First-principles data

## B2 GdCd
r²SCAN results
elastic constant (C11): 73.2 GPa
elastic constant (C12): 49.5 GPa
elastic constant (C44): 41.6 GPa